Computed values

| formula | space group | theory | cell volume V [Å³] | number of atoms in the cell |
|---|---|---|---|---|
| tetragonal Ag8Ni | #139 | PET-OMat-S (machine-learned potential) | 305.8 | 18 |